Computed values

| formula | symmetry | method | result |
|---|---|---|---|
| ordered In0.75Ga0.25N | Cm | r²SCAN | unit cell volume 463.9 Å³; number of atoms in the cell 32 |
| IrPt3Rh4 | R-3m | mBEEF | unit cell volume (hexagonal axes, 24 atoms) 333.5 Å³; volume per atom 13.90 Å³ |